First-principles data

Boltzmann equation in r2SCAN+rVV10 run on ScAsTe3 [R3m], temperature: 300 finished: orientation-averaged phonon thermal conductivity at room temperature from r²SCAN Boltzmann transport calculations = 2.22 W/(m·K), lattice thermal conductivity along the least conductive direction at room temperature (dispersion-corrected r2SCAN) = 0.97 W/(m·K), ratio of maximum to minimum directional lattice thermal conductivity at room temperature from the Boltzmann transport equation with the r2SCAN functional = 2.91, mean fractional phonon linewidth ⟨Γ/ω⟩ at room temperature from vdW-corrected r²SCAN = 2.6 %, relative coherence contribution to the lattice thermal conductivity at room temperature (BTE, r2SCAN) = 5.50 %
Boltzmann equation in r2SCAN run on ZrSn3O8 [P2/m], temperature: 300 finished: orientation-averaged phonon thermal conductivity at room temperature from r²SCAN Boltzmann transport calculations = 30.55 W/(m·K), r2SCAN BTE phonon thermal conductivity κph in the direction of poorest heat conduction at room temperature = 24.68 W/(m·K), ratio of maximum to minimum directional lattice thermal conductivity at room temperature from the Boltzmann transport equation with the r2SCAN functional = 1.61, average phonon broadening relative to mode frequency at room temperature from the BTE with the r2SCAN functional = 1.00 %, relative coherence contribution to the lattice thermal conductivity at room temperature (BTE, r2SCAN) = 2.00 %
Boltzmann equation in r2SCAN run on Na2CaTi3W3FeCo5As9 [P31m], temperature: 300 finished: orientation-averaged phonon thermal conductivity at room temperature from r²SCAN Boltzmann transport calculations = 7.20 W/(m·K), smallest principal value of the lattice thermal conductivity tensor at room temperature calculated with the r²SCAN functional = 2.13 W/(m·K), ratio of the largest to the smallest principal lattice thermal conductivity at room temperature calculated with r2SCAN = 4.6, mean phonon Γ/ω (r2SCAN, 300 K) = 0.7 %, relative coherence contribution to the lattice thermal conductivity at room temperature (BTE, r2SCAN) = 8.31 %
Boltzmann equation in r2SCAN run on CuIn5Se4S4 [C2], temperature: 300 finished: orientation-averaged phonon thermal conductivity at room temperature from r²SCAN Boltzmann transport calculations = 4.01 W/(m·K), r2SCAN BTE phonon thermal conductivity κph in the direction of poorest heat conduction at room temperature = 3.59 W/(m·K), ratio of maximum to minimum directional lattice thermal conductivity at room temperature from the Boltzmann transport equation with the r2SCAN functional = 1.30, average phonon broadening relative to mode frequency at room temperature from the BTE with the r2SCAN functional = 1.34 %, relative coherence contribution to the lattice thermal conductivity at room temperature (BTE, r2SCAN) = 2.12 %